First-principles data

Calculations on ulexite (NaCaB$_5$O$_6$(OH)$_6$·5H$_2$O) with BLYP yield an isotropic shear modulus of 15.4 GPa, an isotropic Young's modulus of 38.7 GPa, an isotropic Poisson's ratio of 0.257, an elastic constant C11 of 61.5 GPa, an elastic constant C12 of 10.6 GPa and an elastic constant C13 of 10.5 GPa.

Calculations on rhombohedral ZnW$_6$O$_{12}$ (R$\bar{3}$, no. 148) with r2SCAN yield a volume of 12.0 Å³/atom.

With r2SCAN, we obtain for Zr3Pd3Zn2Al (Amm2) an absorption of a small sphere in water (400 to 700 nm) of 15 μm²/μm³ and an absorption of a small sphere in water (700 to 1350 nm) of 4.6 μm²/μm³.

With r2SCAN, we obtain for RbK2Zn2F7 (I4/mmm) a rms displacement along one axis at 298 K (Rb) of 0.102 Å, a rms displacement along one axis at 298 K (K) of 0.123 Å, a rms displacement along one axis at 298 K (Zn) of 0.083 Å and a rms displacement along one axis at 298 K (F) of 0.119 Å.